DFT results

HSE06 gives the carbon–silicon complex (CO–SiAl) in alpha-alumina (remark: the host may rearrange around C_O–Si_Al(+7); C_O–Si_Al(+7) may not be converged; shallow levels aren't counted) a maximum stable defect charge q of 7 e.